DFT results

When CuAu-ordered CuInSe2 is calculated with DFT (PBEsol), the unit cell volume (4 atoms) is 96.56 Å³ and the volume per atom is 24.14 Å³.
We ran DFT (r2SCAN) on ThAuSb (P4/nmm) and found that its unit cell volume (6 atoms) is 164.9 Å³.